EuSnP in P4/nmm, No. 129 by r2SCAN+rVV10 → reflectance at 450 nm 37 %, reflectance at 550 nm 38 %, reflectance at 633 nm 42 %, reflectance at 650 nm 44 %
BaPtP in P-6m2, No. 187 by r2SCAN meta-GGA → reflectance at 450 nm 35 %, reflectance at 550 nm 58 %, reflectance at 633 nm 57 %, reflectance at 650 nm 57 %
Ba$_2$Sr$_3$In$_4$ in P-3m1, No. 164 by r2SCAN meta-GGA → reflectance at 450 nm 50 %, reflectance at 550 nm 57 %, reflectance at 633 nm 58 %, reflectance at 650 nm 58 %
Ti$_3$VGa$_2$ in Cmmm, No. 65 by r2SCAN meta-GGA → reflectance at 450 nm 53 %, reflectance at 550 nm 51 %, reflectance at 633 nm 54 %, reflectance at 650 nm 54 %
HfZrPd$_4$In$_2$ in P-6m2, No. 187 by r2SCAN meta-GGA → reflectance at 450 nm 48 %, reflectance at 550 nm 46 %, reflectance at 633 nm 36 %, reflectance at 650 nm 33 %
Sr$_2$RhPt in Amm2, No. 38 by r2SCAN meta-GGA → reflectance at 450 nm 43 %, reflectance at 550 nm 39 %, reflectance at 633 nm 40 %, reflectance at 650 nm 39 %
ScZnGa$_4$ in Immm, No. 71 by r2SCAN meta-GGA → reflectance at 450 nm 71 %, reflectance at 550 nm 69 %, reflectance at 633 nm 67 %, reflectance at 650 nm 68 %
Sr$_3$Cu$_2$In$_4$ in C2/m, No. 12 by r2SCAN meta-GGA → reflectance at 450 nm 45 %, reflectance at 550 nm 61 %, reflectance at 633 nm 65 %, reflectance at 650 nm 65 %